DFT results

HfSnS3 in Pnma by HSE06+D3, of the electrons alone, at long wavelengths => refractive index 2.873, optical birefringence 0.159
strontium azide (Sr(N$_3$)$_2$) in Fddd, no. 70 by r2SCANh (remark: of the electrons alone, at long wavelengths) => refractive index 1.67, optical birefringence 0.350
zinc aluminate spinel by r2SCANh (remark: of the electrons alone, at long wavelengths) => refractive index 1.77, optical birefringence 0.000 [lab value: refractive index 1.78 (single crystal, at 589 nm, 298 K)]
TaBO4 in I41/amd by r2SCAN, of the electrons alone, at long wavelengths => refractive index 2.186, optical birefringence 0.002